DFT results

With r2SCAN, we obtain for Hf$_{3}$Pt$_{12}$Ga [P4/mmm, No. 123] a bare conduction-electron plasma energy E$_{p}$ of 2.59 eV, a minimum Drude plasma frequency over polarization directions of 2.36 eV, a ħω of the lowest plasmon of 13.43 eV, a solar absorptance at zero transmittance of 45 %, a T$_{vis}$ of a 10 nm film of 13 % and a hyperbolic window width of 0.00 eV.